First-principles data

At the BLYP level, the cerium ruthenium phosphide CeRu4P12 [Im-3] (remark: in its own antiferromagnetic order) shows a magnetic moment of 0.00 μB per formula unit. At the r2SCAN+rVV10 level, the Gd-Ag compound GdAg2 [Imma] shows a magnetic moment of 7.7 μB per formula unit. According to PBEsol, SrCaFe2As3P [Pm] has a magnetic moment of 0.00 μB per formula unit. According to r2SCAN, zincite (zinc oxide) has a magnetic moment of 0.00 μB per formula unit. According to r2SCAN, pyrochlore yttrium hafnate [Fd-3m] has a magnetic moment of 0.00 μB per formula unit. According to HSEsol, the cesium erbium copper selenide CsEr2Cu3Se5 [Cmcm] (remark: 4f moments left out) has a magnetic moment of 0.00 μB per formula unit. According to r2SCAN, the hafnium tantalum boride HfTaB2 [Amm2] has a magnetic moment of 0.00 μB per formula unit. At the r2SCAN level, the rhenium chromium oxide ReCrO4 [C2/m] (remark: other calculations of this phase find no net moment) shows a magnetic moment of 2.81 μB per formula unit.